r²SCAN+U+rVV10 gives orthorhombic MoOF2 (Immm) a plasma frequency of 4.05 eV, a √⟨v_F²⟩ of 8.88 ×10⁵ m/s, an interconnect figure of merit ρλ of 26.5 ×10⁻¹⁶ Ω m², a min. plasma freq. of 0.02 eV, a plasma frequency along the direction where it is highest of 7.01 eV and a resistivity–mean free path product along the best axis of 8.85 ×10⁻¹⁶ Ω m².

r2SCAN predicts that Hg4ZnSeTe4 (I-4m2) (+2% biaxial strain in the (001) plane, other dimensions held) has a strain energy per atom of 7.087 meV per atom and a mean in-plane normal stress in the tension-positive convention of 1.683 GPa.

r²SCAN+rVV10 predicts that tetragonal Ca4MgSn3 (I4/mcm) has a formation energy from the elements of -0.73 eV atom⁻¹.

r2SCAN predicts that orthorhombic LuAlB4 (Pbam) has a compression modulus of 188 GPa.

r2SCAN predicts that orthorhombic Y3Pd4Si4 (Immm) has a real part of the dielectric constant at a wavelength of 633 nm of 7.4 and an imaginary permittivity ε″ at 633 nm of 17.

r²SCAN+U gives triclinic Ni2Mn3Cr(PO4)6 (P1) a principal component of the electric field gradient at the chromium site of 1.13 ×10²¹ V/m², a quadrupole asymmetry parameter for chromium of 0.85, a Cr quadrupolar coupling constant C_Q (absolute value) of 4.10 MHz and a highest pure quadrupole resonance frequency of chromium of 2.28 MHz.

r²SCAN+rVV10 gives the α-Ta(100)/tetragonal TiAlN2(001) [rock salt (100)] interface a W_sep of 3.23 J/m^2, a minimum interfacial distance of 2.34 Å and a contact potential difference V_CPD of 2.36 eV.

PBEsol predicts that tetragonal ReRh5Ni2 (I4/mmm) has a magnetization M of 0.10 μ_B/atom.

r²SCAN+SOC predicts that electrons in the conduction band of trigonal sodium hexachlororhodate(III) (P-31c) (remark: The electrons are so heavy that they may hop rather than move in bands, which the calculation assumes) has a Seebeck coefficient at 300 K and a carrier concentration of 1e+18 cm⁻³ of -706 μV K⁻¹, a Seebeck coefficient at 300 K and a carrier concentration of 1e+19 cm⁻³ of -508 μV K⁻¹ and a Seebeck coefficient at 300 K and a carrier concentration of 1e+20 cm⁻³ of -309 μV K⁻¹.

r²SCAN shifted to the HSE06 gap gives orthorhombic PdCrO4 (Cmcm) a calculated absorption threshold measured from the band-gap energy of 0.26 eV, a threshold energy for direct absorption of 10 per micrometer of 2.16 eV, an α_dir(589 nm) of 0.00 per μm and an ideal solar conversion efficiency of a 0.5 micron thick PV cell without phonon-assisted absorption of 17.1 %.

r2SCAN predicts that tetragonal Ti5WRh4 (P4/mmm) has a plasma frequency of 4.16 eV, a √⟨v_F²⟩ of 3.53 ×10⁵ m/s, an interconnect figure of merit ρλ of 10.6 ×10⁻¹⁶ Ω m², a min. plasma freq. of 2.03 eV, a plasma frequency along the direction where it is highest of 4.89 eV and a resistivity–mean free path product along the best axis of 7.70 ×10⁻¹⁶ Ω m².

r2SCAN predicts that tetragonal Ca2Cu3AgAs4 (P-4m2) has an unscreened Drude plasma frequency ħω_p of 4.25 eV, a minimum Drude plasma frequency over polarization directions of 2.29 eV, a lowest-energy plasmon of 14.80 eV, a percentage of solar radiation absorbed by an opaque slab of 49 %, a visible light transmittance of a 10 nm film of 35 % and a spectral width of the hyperbolic regime of 0.74 eV.

r²SCAN+rVV10 predicts that monoclinic Li3Pb2NpSe6 (C2/m) has a magnetization M of 0.00 μ_B/atom.

r2SCAN predicts that orthorhombic Zr3CoIr2Ga2Al (Amm2) has a Fermi-level DOS including spin-orbit effects of 0.46 per eV per atom.

TASK predicts that the (110) surface of Zr2InAl (P4/mmm) (6.5 Å film) (remark: doubtful: the run may have ended in a false, metastable or unconverged electronic or spin state) has a workfunction of 3.45 eV.

r²SCAN+rVV10 predicts that C14H23NO2 (P-1) has a principal component of the electric field gradient at the nitrogen site of 3.08 ×10²¹ V/m², a quadrupole asymmetry parameter for nitrogen of 0.55, a N quadrupolar coupling constant C_Q (absolute value) of 1.52 MHz and a highest pure quadrupole resonance frequency of nitrogen of 1.35 MHz.

r2SCAN gives tetragonal ScHfInAl (P4mm) a PDOS(E_F) of scandium 3d orbitals per eV per atom of Sc of 1.04, a PDOS(E_F) of hafnium 5d orbitals per eV per atom of Hf of 0.98, a PDOS(E_F) of indium 5s orbitals per eV per atom of In of 0.013, a PDOS(E_F) of indium 5p orbitals per eV per atom of In of 0.25 and a PDOS(E_F) of aluminum 3p orbitals per eV per atom of Al of 0.20.

PBEsol gives Ba2RuRhGe2 (P-4m2) a lowest optical phonon frequency at Γ (imaginary shown as negative) of 72.35 cm⁻¹.

r²SCAN+U predicts that rhombohedral MgNi2IrO6 (R3) (at 300 K) has a κ_L along a in a single 100 nm grain of 6.2 W m⁻¹ K⁻¹, a phonon thermal conductivity in the b direction inside one 100 nm grain of 6.2 W m⁻¹ K⁻¹ and a lattice thermal conductivity along the c axis within a single 100 nm grain of 6.0 W m⁻¹ K⁻¹.

PBEsol predicts that orthorhombic AuSnBi (Fddd) has a lattice parameter a of 5.741 Å, a unit cell dimension b of 9.581 Å, a lattice constant c of 21.38 Å, a calculated density of 11.86 g/cm3 and an average nearest-neighbour interatomic distance of 2.948 Å.

r²SCAN+rVV10 predicts that the tetragonal InPS4(100)/TiO2(100) (P4_2/mnm) interface has a W_sep of 0.380 J/m^2, a minimum interfacial distance of 2.14 Å and an interfacial dipole of -0.306 eV.

r²SCAN+rVV10 shifted to the HSE06 gap gives triclinic C28H34CoN4O12 (P-1) a threshold energy for direct absorption of 1 per micrometer of 3.81 eV, a calculated absorption threshold measured from the band-gap energy of 0.19 eV, an α_dir(589 nm) of 0.00 per μm and an ideal solar conversion efficiency of a 0.5 micron thick PV cell without phonon-assisted absorption of 0.3 %.

r²SCAN+rVV10 gives Sb-121 Moessbauer spectrometry of orthorhombic Sr5Sb2O2 (Ima2) a Sb IS vs. InSb of 1.62 mm/s, a Sb quadrupole interaction eQV_zz of 2.17 mm/s, a principal component of the electric field gradient at the antimony site of -4.95 ×10²¹ V/m² and a quadrupole asymmetry parameter for antimony of 0.29.

PBEsol+SOC predicts that tetragonal Rb3MnO4 (I-42m) (at 2 GPa) has a magnetization M of 0.25 μ_B/atom.

r²SCAN+U predicts that monoclinic YVW2O8 (P2/c) has a saturation magnetic polarisation J_s of 0.33 T.

r2SCAN predicts that LaYAgAu (Amm2) has a PDOS(E_F) of lanthanum 5d orbitals per eV per atom of La of 1.01, a PDOS(E_F) of lanthanum 4f orbitals per eV per atom of La of 0.13, a PDOS(E_F) of yttrium 4d orbitals per eV per atom of Y of 0.92, a PDOS(E_F) of silver 4d orbitals per eV per atom of Ag of 0.033 and a PDOS(E_F) of gold 5d orbitals per eV per atom of Au of 0.041.

r2SCAN gives monoclinic Mg2Pd2Zn3 (C2/m) a nearest-neighbour bond length d(Pd–Zn) of 2.55 Å and a nearest-neighbour bond length d(Mg–Pd) of 2.68 Å.

r²SCAN+SOC gives triclinic C12OBr10 (P-1) a spin-orbit-induced spin splitting in the valence band of 0.00 meV, an α (VB spin splitting) of 0.00 eV Å, a SOC-induced conduction-band spin splitting of 0.00 meV and a spin-splitting strength α in the conduction band of 0.00 eV Å.

RS-DDH gives rhombohedral MgSc2SiO6 (R-3) a calculated bandgap of 7.30 eV.

BLYP predicts that Ge6Se5Te (C2/m) (at 2 GPa) has a volume of 25.7 A^3/atom.

r2SCAN predicts that Ba2LaCu3O7 (Pmmm) has a largest atom-resolved magnetic moment of 0.43 μB, a saturation magnetic polarisation J_s of 0.00 T, an abs((N_↑ − N_↓)/(N_↑ + N_↓)) at E_F of 0.00 % and an E(lowest non-FM order) − E(FM) of -27.9 meV per magnetic atom.

r2SCAN gives orthorhombic GaTi2V2S8 (Imm2) a volume of 18.8 A^3/atom.